| Crystal | Symmetry | Method | Result |
|---|---|---|---|
| monoclinic Er<sub>5</sub>Co<sub>4</sub>Si<sub>14</sub> | P2<sub>1</sub>/c, No. 14 | r2SCAN | conventional cell volume (46 atoms) 726.3 Å³ |
| ZnGa2SnO6 | P-6m2 | r²SCAN+D3(BJ) | conventional cell volume 114.3 Å³; number of formula units Z 1 |
| tetragonal NbMoAl<sub>6</sub> | P4/mmm, No. 123 | PBEsol | conventional cell volume 121.9 Å³; number of atoms in the cell 8; volume per atom 15.24 Å³ |
| orthorhombic Nd<sub>2</sub>CoS | Cmcm, No. 63 | r2SCAN | conventional cell volume (Z = 4) 386.1 Å³; volume per atom 24.13 Å³ |